formula, space group, method, result
ZrTiS₆, "P2₁/m, no. 11", r2SCAN+rVV10, cell volume V 316.6 Å³; number of formula units Z 2
Cd2SnO4, C2/m, DFT-PBEsol, unit cell volume 187.3 Å³; number of atoms in the cell 14
MnIrCoSn, "F4̄3m, no. 216", MS0, cell volume V (16 atoms) 230.1 Å³
Sc₂PtPd, "Fm3̄m, no. 225", DFT-HSE06, conventional cell volume (16 atoms) 284.8 Å³
Sc₃GaC, "Pm3̄m, no. 221", DFT-PBEsol, cell volume 87.20 Å³; number of formula units Z 1; volume per atom 17.44 Å³
Hf₂CB, "P4/nmm, no. 129", LAK, unit-cell volume (Z = 2) 107.5 Å³
K₅H₄Cl, "Immm, no. 71", PET-MAD-S 1.6+D3(BJ) (machine-learned potential), cell volume (20 atoms) 482.6 Å³
Mn₄NCl₅, "C2/m, no. 12", r2SCAN+U+rVV10, volume of the unit cell (40 atoms) 773.2 Å³
MgAu₂S₄, "I4₁/a, no. 88", optPBE-vdW, unit cell volume (Z = 4) 556.2 Å³
BaTh10MgP12, P63/mmc, DFT-r2SCAN, cell volume V 1226 Å³; number of formula units Z 2
ordered Mg₀.₂Cd₀.₈Se₀.₆Te₀.₄, "R3m, no. 160", DFT-r2SCAN, unit cell volume (hexagonal axes) 925.9 Å³; number of atoms in the cell 30; volume per atom 30.86 Å³
ZrCo2Ge3, I4/mmm, PET-OMat-S (machine-learned potential), unit cell volume (Z = 4) 373.5 Å³
MoCu₂Al, "P4mm, no. 99", DFT-PBEsol, unit cell volume 52.19 Å³; number of atoms in the cell 4
LiCu₃, "Pm3̄m, no. 221", DFT-PBEsol, unit-cell volume (Z = 1) 45.78 Å³; volume per atom 11.45 Å³
MoSiGe, "P3₂12, no. 153", PET-MAD-S 1.6 (machine-learned potential), conventional cell volume 127.0 Å³; number of atoms in the cell 9
Fe2PtPd3Ir2, Pmmm, DFT-r2SCAN, unit-cell volume (Z = 1) 114.1 Å³; volume per atom 14.26 Å³
Sr₃MnBi₂O₉, "P3̄m1, no. 164", DFT-r2SCAN, unit-cell volume (15 atoms) 211.3 Å³
Ir₃In₈, "Pm3̄m, no. 221", DFT-PBE, conventional cell volume (11 atoms) 258.4 Å³
ZrSeS, "P3m1, no. 156", r2SCAN+rVV10, volume of the unit cell (Z = 1) 72.78 Å³
HfRePtSe₆, "P3m1, no. 156", rVV10, volume of the conventional unit cell 209.2 Å³; number of formula units Z 1
CdSiBr6, R-3, PET-MAD-S 1.6+D3(BJ) (machine-learned potential), unit cell volume (hexagonal axes) 632.4 Å³; number of atoms in the cell 24
trirutile-type magnesium bismuthate, -, DFT-r2SCAN, unit cell volume 229.0 Å³; number of atoms in the cell 18
SrY, "Cmmm, no. 65", PBEsol+U, cell volume V (Z = 2) 152.5 Å³
half-Heusler HoNiSb, -, r2SCAN+D3, conventional cell volume 244.3 Å³; number of atoms in the cell 12
ordered ZnS₀.₂₅Te₀.₇₅, "I4̄2m, no. 121", PBEsol+D3, unit cell volume (16 atoms) 408.0 Å³
AsTe, Fm-3m, optB88-vdW, unit cell volume 212.3 Å³; number of formula units Z 4
HfSi₄C₅, "I4̄, no. 82", DFT-r2SCAN, unit cell volume (20 atoms) 226.5 Å³
RhIrCu6, P4/mmm, GAM, volume of the unit cell 104.2 Å³; number of atoms in the cell 8; volume per atom 13.03 Å³
Ti₂TlC MAX phase, -, DFT-r2SCAN, volume of the conventional unit cell 122.1 Å³; number of atoms in the cell 8
KLaHf₂Se₆, "P4/mmm, no. 123", SevenNet-l3i5 (machine-learned potential), volume of the conventional unit cell 281.8 Å³; number of atoms in the cell 10
Pt6CdAg3, Pm, DFT-HSE06, cell volume (10 atoms) 159.9 Å³
KAgZrS₃, "P2₁/m, no. 11", DFT-r2SCAN, unit-cell volume 285.2 Å³; number of atoms in the cell 12